{"compound": "CrMoMn2Rh12", "space_group": "I4/mmm", "method": "PBEsol", "formation energy [eV/atom]": -0.16}
{"compound": "trigonal Y3GdCOCl4", "space_group": "P3m1", "method": "r²SCAN", "volume [Å³/atom]": 23.2}
{"compound": "orthorhombic NiHf2N", "space_group": "Cmcm", "method": "r²SCAN", "nearest neighbours (Hf–N) [Å]": 2.21, "nearest neighbours (Ni–Ni) [Å]": 2.55}
{"compound": "tetragonal Bi2YO4F", "space_group": "P4/mmm", "method": "r²SCAN", "field gradient Vzz (O) [×10²¹ V/m²]": -6.78, "field gradient's asymmetry (O)": 0.86, "quadrupole coupling size (O) [MHz]": 4.20, "highest NQR line (O) [MHz]": 1.14, "field gradient Vzz (F) [×10²¹ V/m²]": -0.92, "field gradient's asymmetry (F)": 0.00}
{"compound": "Sr3As4", "space_group": "Fdd2", "method": "HSE06", "computed band gap [eV]": 1.14}
{"compound": "tetragonal Ga3Cu3SiSe8", "space_group": "P-4", "system": "N_Se, site 4h at 0.25 0.25 0.39", "method": "HSE06", "remark": "further charges may be stable", "transition level above valence band (0/-1) [eV]": 0.33, "transition level below conduction band (0/-1) [eV]": 1.65}
{"compound": "orthorhombic In5Ir2Ba (100) surface", "space_group": "Immm", "system": "10.9 Å film", "method": "r2SCAN+SOC", "work function [eV]": 3.86}
{"compound": "AgGa5Se4S4", "space_group": "P-42m", "method": "r²SCAN", "elastic constant (C11) [GPa]": 68.0, "elastic constant (C12) [GPa]": 43.2, "elastic constant (C13) [GPa]": 27.4, "elastic constant (C33) [GPa]": 52.0, "elastic constant (C44) [GPa]": 18.7, "elastic constant (C66) [GPa]": 43.4}
{"compound": "BaRu4Ge4", "space_group": "I4/m", "method": "r²SCAN", "elastic constant (C16) [GPa]": -22.4}
{"compound": "Ag2CrO5", "space_group": "C2/c", "method": "r²SCAN", "bulk over shear modulus": 3.30, "longitudinal sound speed [km/s]": 4.10, "transverse sound speed [km/s]": 1.90, "mean sound speed [km/s]": 2.14, "Debye temperature [K]": 265, "minimum lattice thermal conductivity [W/(m K)]": 0.76}
{"compound": "a-Te-As-Se (35 at.% As and 5 at.% Se, balance Te)", "method": "r2SCAN with HSE06's shift", "remark": "a learned potential made the glass", "refractive index at 1550 nm": 4.391}
{"compound": "Hf3SnS5Se3", "space_group": "P3m1", "method": "LDA", "remark": "doubtful: it includes the strain energy of another functional's geometry", "formation energy [eV/atom]": -1.29}
{"compound": "orthorhombic copper(III) oxide", "space_group": "Fdd2", "system": "at 600 K", "method": "r²SCAN", "frequency below which heat is carried in 100 nm grains (50%) [cm-1]": 102, "frequency below which heat is carried in 100 nm grains (90%) [cm-1]": 215}
{"compound": "Hg0.25Cd0.6875Mg0.0625Te/InSb heterojunction on a (110) InSb substrate", "method": "HSE06 with spin–orbit coupling", "hole barrier from the first layer into the second [eV]": -0.549, "computed first layer's gap [eV]": 0.887, "computed second layer's gap [eV]": 0.0771}
{"compound": "Ba2Mn2S5", "space_group": "C2/m", "method": "r2SCAN shifted to the HSE06 gap", "refractive index at long wavelengths": 3.10, "electronic permittivity": 9.59, "refractive index at 589 nm": 2.65, "birefringence at long wavelengths": 1.046, "birefringence at 589 nm": 0.261, "onset of direct absorption at 1 per μm [eV]": 0.83}
{"compound": "tetragonal Rh5WSc2B2", "space_group": "P4/mbm", "method": "r²SCAN", "mean Bader basin volume (Sc) [Å³]": 9.9, "mean Bader basin volume (W) [Å³]": 15.5, "mean Bader basin volume (Rh) [Å³]": 17.0, "mean Bader basin volume (B) [Å³]": 7.6}